DFT results

With r2SCAN, we obtain for La$_2$Ir$_4$GaSi$_3$ in P$\bar{4}$m2, No. 115 (remark: metallic, and in good metals electrons carry most of the heat) a ratio of bulk to shear moduli (K/G) of 2.90, a longitudinal wave velocity of 4.73 km/s, a shear sound velocity of 2.30 km/s, an average speed of sound of 2.59 km/s, a Debye temperature θ$_D$ of 295 K and a κ$_{min}$ of 0.76 W/mK. With r2SCAN, we obtain for Ca$_4$CuIn$_{12}$ in Im$\bar{3}$m, No. 229 (remark: metallic, and in good metals electrons carry most of the heat) a ratio of bulk to shear moduli (K/G) of 2.03, a longitudinal wave velocity of 3.51 km/s, a shear sound velocity of 1.92 km/s, an average speed of sound of 2.14 km/s, a Debye temperature θ$_D$ of 218 K and a κ$_{min}$ of 0.48 W/mK.